According to DFT (PBE), TaHfCN in R3m has a unit-cell volume (hexagonal axes) of 136.5 Å³ and a number of atoms in the cell of 12.